{"formula": "monoclinic BaAgNbS4", "sg": "P2_1/m", "case": "holes", "xc": "r2SCAN + spin-orbit coupling", "Seebeck coefficient at 900 K (doping 1e+18 per cm³) [μV/K]": 774, "Seebeck coefficient at 900 K (doping 1e+19 per cm³) [μV/K]": 576, "Seebeck coefficient at 900 K (doping 1e+20 per cm³) [μV/K]": 379, "Seebeck coefficient at 900 K (doping 1e+21 per cm³) [μV/K]": 190}
{"formula": "SrCuScSeS2", "sg": "Cmcm", "case": "electrons", "xc": "HSE06 + spin-orbit coupling", "Seebeck coefficient at 900 K (doping 1e+18 per cm³) [μV/K]": -621, "Seebeck coefficient at 900 K (doping 1e+19 per cm³) [μV/K]": -424, "Seebeck coefficient at 900 K (doping 1e+20 per cm³) [μV/K]": -233, "Seebeck coefficient at 900 K (doping 1e+21 per cm³) [μV/K]": -88}